Calculated properties

With PET-OMAD-S (machine-learned potential), we obtain for CaHfF6 (Fm-3m) a cell volume of 607.3 Å³ and a number of formula units Z of 4.
With r2SCAN+rVV10, we obtain for MgSn$_5$N$_4$ (No. 156) a conventional cell volume (80 atoms) of 1473 Å³ and a volume per atom of 18.41 Å³.
Calculations on CuNb$_5$ (No. 65) with PBEsol yield a conventional cell volume of 200.7 Å³ and a number of atoms in the cell of 12.
Calculations on MgLa$_2$ (No. 139) with r2SCAN yield a volume of the conventional unit cell of 199.6 Å³ and a number of formula units Z of 2.
With PET-OMat-S (machine-learned potential), we obtain for zincblende hafnium(IV) carbide a unit-cell volume of 127.6 Å³ and a number of formula units Z of 4.
With r2SCAN, we obtain for NaLu2CuO4 (P-3m1) a unit cell volume of 109.8 Å³ and a number of formula units Z of 1.
Calculations on Cs3ClI2 (P-3m1) with MACE-MPA-0 (machine-learned potential) yield a unit cell volume of 322.3 Å³ and a number of formula units Z of 1.
Calculations on Rb2BeHfSe4 (Fddd) with r2SCAN+rVV10 yield a conventional cell volume (Z = 8) of 1996 Å³.
With r2SCAN, we obtain for Ti$_3$Si (No. 225) a unit cell volume (Z = 4) of 247.3 Å³.
Calculations on Li$_2$PtIn (No. 216) with PET-OMAD-S (machine-learned potential) yield a volume of the unit cell (Z = 4) of 249.4 Å³ and a volume per atom of 15.59 Å³.
Calculations on SnCuO2 (P4mm) with PBE+D3(BJ) yield a conventional cell volume of 61.18 Å³ and a number of atoms in the cell of 4.
Calculations on BaHfAs2O8 (C2/m) with MACE-MPA-0 (machine-learned potential) yield a unit cell volume of 401.3 Å³, a number of formula units Z of 2 and a volume per atom of 16.72 Å³.
Calculations on tungsten mononitride (No. 62) with r2SCAN yield a unit cell volume (8 atoms) of 81.28 Å³.
Calculations on GdIn3O6 (P212121) with r2SCAN yield a cell volume V (80 atoms) of 1054 Å³ and a volume per atom of 13.17 Å³.
With r2SCAN+rVV10, we obtain for TaRhGe (No. 216) a volume of the unit cell (Z = 4) of 207.4 Å³.
Calculations on In$_2$BP$_3$O$_{12}$ (No. 176) with HSE06+D3 yield a volume of the conventional unit cell (Z = 2) of 447.5 Å³.
With r2SCAN+D3(BJ), we obtain for ScSbO$_4$ (No. 14) a volume of the unit cell (12 atoms) of 140.8 Å³ and a volume per atom of 11.73 Å³.
With r2SCAN+rVV10+SOC, we obtain for IrRhZnAl (No. 216) a volume of the conventional unit cell of 211.5 Å³ and a number of atoms in the cell of 16.
Calculations on Sc5SbTe5 (C2/m) with r2SCAN yield a volume of the unit cell of 603.7 Å³ and a number of atoms in the cell of 22.
Calculations on Cs$_2$Zn$_3$N$_2$Se (No. 191) with MACE-MPA-0+D3(BJ) (machine-learned potential) yield a conventional cell volume of 226.9 Å³, a number of atoms in the cell of 8 and a volume per atom of 28.36 Å³.
With PBEsol, we obtain for Na$_3$In$_2$F$_5$ (No. 139) a conventional cell volume of 301.3 Å³ and a number of formula units Z of 2.
Calculations on HgSc2SeTe3 (P1) with PBEsol yield a volume of the conventional unit cell (7 atoms) of 232.2 Å³ and a volume per atom of 33.17 Å³.
With PBE, we obtain for vanadium metal (No. 229) a cell volume (2 atoms) of 26.92 Å³.
Calculations on IrPt3Si4 (Pm) with LDA yield a cell volume V of 115.3 Å³, a number of atoms in the cell of 8 and a volume per atom of 14.41 Å³.